Computed values

formula; symmetry; case; theory; remark; result
C17H15ClO5; P-1; -; r²SCAN+rVV10; -; "minimum carbon–hydrogen bond distance d_min 1.08 Å; minimum carbon–oxygen bond distance d_min 1.22 Å; nearest-neighbour C–C distance 1.38 Å; minimum carbon–chlorine bond distance d_min 1.73 Å"
CdBeSe2; Pna21; -; r²SCAN+rVV10; -; E_form -0.8 eV per atom
β-Al1.5Ga0.5O3/β-AlIn0.25Ga0.75O3 heterostructure grown on β-AlGaO3(−201); -; -; a dielectric-dependent hybrid with spin–orbit coupling; this method failed a lab check: barrier for holes; valence band offset of β-Al1.5Ga0.5O3 with respect to β-AlIn0.25Ga0.75O3 -0.421 eV
Y2TiVO6; P21/c; at 300 kelvin; r²SCAN+U; -; "median free path of the heat carriers 56 nm; median group speed of heat-conducting phonon modes 3.7 km s⁻¹; median phonon scattering time for heat-carrying modes 10 ps"
CmPt2; Fd-3m; at 12 GPa; DFT (PBEsol); -; "density of electronic states g(E) within roughly 0.2 eV on either side of the Fermi level 0.492 states/eV per atom; maximum site-projected spin moment 6.635 μ_B"
CsK2MnH6; I4/mmm; -; r²SCAN shifted to the HSE06 gap; -; "calculated energy difference ΔE (absorption onset minus band gap) 1.42 eV; optical absorption edge at 10 μm⁻¹ (direct transitions only) 4.40 eV; absorption coefficient at 589 nm from direct transitions 0.037 per μm; ideal solar cell efficiency for a 0.5 μm thick absorber with direct absorption only 4.3 %"
MnFeAl2; Pmmm; -; r2SCAN meta-GGA; -; "Al-site Vzz -0.57 ×10²¹ V/m²; aluminum electric field gradient (EFG) asymmetry parameter 0.02; absolute value of eQV_zz/h at the aluminum nucleus 2.01 MHz; highest Al NQR frequency 0.604 MHz"
NdCuTe2; P21/c; (11-1) facet; r²SCAN+rVV10; -; surface energy per unit area 0.5 J/m2